Simulation summary

At the LDA level, RbNa₂H₃ in Immm (remark: doubtful) shows an electron effective mass of 0.60 electron masses. According to r2SCAN, TiV2B in Cmcm has a plasma frequency of 2.69 eV, a rms Fermi velocity of 2.01 ×10⁵ m/s, a resistivity times mean free path of 15.1 ×10⁻¹⁶ Ω m², a lowest plasma frequency of 2.28 eV, a highest plasma frequency of 3.02 eV and a resistivity times mean free path along best axis of 13.1 ×10⁻¹⁶ Ω m².